Calculated properties

Task: estimate the DFT (PBEsol) result for Tl2AgRhH6 [P-3m1].
Answer: lowest optical-branch frequency at the BZ center (negative for an imaginary mode) -171.7 cm-1, average high-frequency dielectric constant 8.493 and n_avg (long-wavelength limit, mean over directions) 2.914